Calculated properties

Formula  Symmetry  Theory  Atomic volume [Å^3/atom]
MnIr2Al3  P4/mmm  r2SCAN  13.6
ZrPdLi  #42  PBEsol  16.6